First-principles data

At the r²SCAN+rVV10 level, LaYPSe [R3m] shows a resistivity times mean free path along worst axis of 22.8 ×10⁻¹⁶ Ω m².
According to r²SCAN+rVV10, Ge2Se3 [R-3m] has a resistivity times mean free path along worst axis of 29.1 ×10⁻¹⁶ Ω m².
At the r²SCAN level, Ag2Au5Zn [I4/mmm] shows a resistivity times mean free path along worst axis of 10.5 ×10⁻¹⁶ Ω m².
According to r²SCAN, LaNi [Pnma] has a resistivity times mean free path along worst axis of 27.6 ×10⁻¹⁶ Ω m².
According to r²SCAN+rVV10, Ni5IrSe12 [C2/m] has a resistivity times mean free path along worst axis of 67.4 ×10⁻¹⁶ Ω m².
According to r²SCAN, IrPt2Ag [R-3m] has a resistivity times mean free path along worst axis of 21.0 ×10⁻¹⁶ Ω m².
According to r²SCAN, Y2PtAg [P21/m] has a resistivity times mean free path along worst axis of 26.9 ×10⁻¹⁶ Ω m².
According to r²SCAN, Sc4MgRhIr2 [R-3m] has a resistivity times mean free path along worst axis of 23.2 ×10⁻¹⁶ Ω m².
According to r²SCAN, BaSr2Re2O9 [R-3m] has a resistivity times mean free path along worst axis of 80.8 ×10⁻¹⁶ Ω m².
According to r²SCAN, ScHfZr2P4 [P2/m] has a resistivity times mean free path along worst axis of 14.0 ×10⁻¹⁶ Ω m².
According to r²SCAN, YInGa2 [P4/mmm] has a resistivity times mean free path along worst axis of 14.2 ×10⁻¹⁶ Ω m².
At the r²SCAN level, Mg8Pd2In3 [Cmmm] shows a resistivity times mean free path along worst axis of 26.9 ×10⁻¹⁶ Ω m².
According to r²SCAN, LuRuB4 [Pbam] has a resistivity times mean free path along worst axis of 33.1 ×10⁻¹⁶ Ω m².
At the r²SCAN level, Y2PtGa [P4/mmm] shows a resistivity times mean free path along worst axis of 25.1 ×10⁻¹⁶ Ω m².
According to r²SCAN, Ag3AuZn2 [C2/m] has a resistivity times mean free path along worst axis of 13.5 ×10⁻¹⁶ Ω m².
According to r²SCAN, PdAuGa4 [P4/mmm] has a resistivity times mean free path along worst axis of 10.8 ×10⁻¹⁶ Ω m².
According to r²SCAN, MgRh2Sn2 [P4/mbm] has a resistivity times mean free path along worst axis of 30.9 ×10⁻¹⁶ Ω m².
According to r²SCAN+rVV10, TaV2Se4S2 [P3m1] has a resistivity times mean free path along worst axis of 866 ×10⁻¹⁶ Ω m² and a spin polarisation of current of 15 %.
At the r²SCAN level, YFeCo [Imma] shows a resistivity times mean free path along worst axis of 20.9 ×10⁻¹⁶ Ω m² and a spin polarisation of current of 19 %.
According to r²SCAN, La3Rh4Ge2 [C2/m] has a resistivity times mean free path along worst axis of 42.4 ×10⁻¹⁶ Ω m².
At the r²SCAN level, Mg2Pd8As [P4/mmm] shows a resistivity times mean free path along worst axis of 14.4 ×10⁻¹⁶ Ω m².
According to r²SCAN, Li4Hg4In3 [P2/m] has a resistivity times mean free path along worst axis of 16.5 ×10⁻¹⁶ Ω m².
At the r²SCAN level, Y3RuAg [C2/m] shows a resistivity times mean free path along worst axis of 30.8 ×10⁻¹⁶ Ω m².
According to r²SCAN, Y3AuAl3 [C2/m] has a resistivity times mean free path along worst axis of 42.9 ×10⁻¹⁶ Ω m² and a spin polarisation of current of 5 %.